DFT results

| compound | space group | method | abs. cross section per particle volume (small sphere in water, 400–700 nm) [μm²/μm³] | abs. cross section per particle volume (small sphere in water, 700–1350 nm) [μm²/μm³] |
|---|---|---|---|---|
| intermetallic Y$_3$MgPd$_{12}$ | P4/mmm | DFT-r2SCAN | 10 | 7.7 |
| Hf$_4$Se (hafnium selenide) | I$\bar{4}$2d | DFT-r2SCAN | 13 | 4.0 |
| Ti$_3$C$_2$ (titanium carbide) | C2/m | DFT-r2SCAN | 14 | 5.9 |
| intermetallic CoNiIrGa | F$\bar{4}$3m | DFT-r2SCAN | 17 | 4.2 |
| NaNbB$_4$ (sodium niobium boride) | P6/mmm | DFT-r2SCAN | 13 | 3.8 |
| BaMgCuAs$_2$ (barium magnesium copper arsenide) | I$\bar{4}$m2 | DFT-r2SCAN | 9.5 | 14 |
| La$_6$C$_2$NSe$_3$ | C2/m | DFT-r2SCAN | 8.7 | 5.4 |
| NiCu2Al6 | Immm | DFT-r2SCAN | 19 | 1.8 |